## Hf6Ge7Se7 (space group P4/nmm)
r²SCAN+rVV10 results
unit cell volume (40 atoms): 759.2 Å³

## Pd2Pt2Al (space group C2/m)
MACE-MPA-0 (machine-learned potential) results
unit-cell volume: 151.1 Å³
number of formula units Z: 2

## NaMgZnBeScSe5 (space group Pm)
r²SCAN results
volume of the conventional unit cell (Z = 2): 428.6 Å³
volume per atom: 21.43 Å³

## Hg (quicksilver) (space group P6_3/mmc)
PBEsol results
cell volume: 93.83 Å³
number of atoms in the cell: 4

## GeSi5 (space group Amm2)
r²SCAN results
volume of the unit cell (24 atoms): 492.9 Å³

## Si9C (space group Imm2)
Tersoff (force field) results
unit-cell volume (Z = 2): 352.5 Å³

## In3SbP2 (space group I-4m2)
r²SCAN results
unit-cell volume (12 atoms): 344.3 Å³
volume per atom: 28.69 Å³

## TaWRu2 (space group Pmmm)
MACE-MPA-0 (machine-learned potential) results
conventional cell volume: 62.29 Å³
number of formula units Z: 1

## Au3Cu3Sn2 (space group Pmmm)
PET-OMat-S (machine-learned potential) results
unit cell volume: 136.9 Å³
number of formula units Z: 1
volume per atom: 17.12 Å³

## SnGeO4 (space group P2_1/c)
PET-OMat-S (machine-learned potential) results
cell volume V: 123.0 Å³
number of formula units Z: 2
volume per atom: 10.25 Å³

## TiRuAl (space group Cmcm)
r²SCAN results
unit cell volume (Z = 4): 176.0 Å³
volume per atom: 14.67 Å³

## W2RuNi (space group I4/mmm)
r²SCAN results
cell volume V: 111.3 Å³
number of atoms in the cell: 8

## TiPd6In (space group P4/mmm)
r²SCAN results
unit cell volume: 122.9 Å³
number of formula units Z: 1

## Pr5Sb2Te2 (space group P4/nmm)
r²SCAN+rVV10 results
cell volume (36 atoms): 1166 Å³

## Li2SnO3 (lithium metastannate) (space group Cmmm)
WC results
cell volume (12 atoms): 129.4 Å³
volume per atom: 10.78 Å³

## InGa2Al3N6 (space group P3m1)
PET-OMat-S (machine-learned potential) results
volume of the unit cell: 142.2 Å³
number of atoms in the cell: 12